Computed values

At the r2SCAN+rVV10 level, a (101)-oriented La5Pb4 surface (space group #62) shows a work function Φ of 3.43 eV.

At the r2SCAN+SOC level, hole transport in Hf2TlC (space group #194) (remark: The undoped crystal's own electrons and holes change the coefficient by 10 μV/K or more up to 10²¹ per cm³ at 300 K, up to 10²¹ at 600 K and up to 10²¹ at 900 K, and the second set's often at heavier doping and lower temperature too. Those values hang on the overlap, and on giving electrons and holes the same relaxation time. r2SCAN can close a real gap. HSE06 gives these bands no gap) shows a Seebeck coefficient at 900 K and a carrier concentration of 1e+18 cm⁻³ of 16 μV/K, a Seebeck coefficient at 900 K and a carrier concentration of 1e+19 cm⁻³ of 16 μV/K, a Seebeck coefficient at 900 K and a carrier concentration of 1e+20 cm⁻³ of 16 μV/K and a Seebeck coefficient at 900 K and a carrier concentration of 1e+21 cm⁻³ of 17 μV/K.

At the r2SCAN level, MgIr4Ge6 (space group #121) shows a magnesium electric field gradient (Vzz) of 2.21 ×10²¹ V/m², an asymmetry parameter of the electric field gradient at Mg of 0.00, a modulus of the magnesium nuclear quadrupole coupling e²Qq/h of 10.6 MHz and a highest-frequency Mg NQR line of 3.19 MHz.

According to HSE06, SrPd2In (space group #194) (+1% uniaxial strain along [11-20], other dimensions held) has a minimum optical phonon frequency ω_min at the Γ point (imaginary modes negative) of 34.83 1/cm.

According to r2SCAN, Hf3TiSn2C2 (space group P3m1) has a PDOS(EF) of hafnium 5d orbitals per eV per atom of Hf of 0.53, a PDOS(EF) of titanium 3d orbitals per eV per atom of Ti of 0.83, a PDOS(EF) of tin 5s orbitals per eV per atom of Sn of 0.024, a PDOS(EF) of tin 5p orbitals per eV per atom of Sn of 0.22 and a PDOS(EF) of carbon 2p orbitals per eV per atom of C of 0.060.

At the r2SCAN+rVV10 level, the Zr2Ni(101)/SrMg2As2(10-11) interface (remark: this method failed a lab check: work of separation) shows a W_sep of 1.63 J/m2.

At the anisotropic Eliashberg theory in r2SCAN level, Zr2Mo2C3 (space group C2/m) shows an anisotropic Migdal–Eliashberg critical temperature Tc calculated with r²SCAN of 2.0 K.

According to r2SCAN, amorphous tungsten-aluminum-nickel alloy (65 at.% W, 19 at.% Al and 16 at.% Ni) (remark: a learned potential made the glass; some cells are partly ordered) has a cv (harmonic, 100 K) of 0.116 J/(g K), a cv (harmonic, 150 K) of 0.145 J/(g K), a cv (harmonic, 200 K) of 0.160 J/(g K), a cv (harmonic, 250 K) of 0.168 J/(g K), a cv (harmonic, 300 K) of 0.173 J/(g K) and a cv (harmonic, 400 K) of 0.179 J/(g K).

According to r2SCAN+rVV10 with HSE06 band edges, the hydrogen interstitial in BiInS3 (space group #62) (remark: further charges may be stable) has a (−/+) defect level above the top of the valence band of 2.04 eV and a (−/+) defect level below the bottom of the conduction band of 0.13 eV.

According to r2SCAN+U, BiMnTeO6 (space group #14) has an energy above the ground-state hull of 0.0 meV per atom, a ρ of 6.88 g/cm³ and an E_form (SOC) of -1.466 eV atom⁻¹.

According to MS-B86bl, Sc4RuCo (space group #97) (at 4 GPa) has a density of states within about 0.2 eV of the Fermi energy of 0.948 states/eV per atom.

At the r2SCAN level, LuCoC2 (space group Amm2) shows a superconducting transition temperature for μ* = 0.10 of 0.27 K and a superconducting transition temperature for μ* = 0.16 of 0.00 K.